crystal, space group, theory, ε′(633 nm), imaginary dielectric function ε_2(633 nm)
Pd15AgSn4, "P4/mmm, #123", DFT-r2SCAN, -7.8, 28